Computed values

SnNi4As3 (Imm2, orthorhombic) was studied in r2SCAN+rVV10, where its volume equals 14.5 Å³/atom.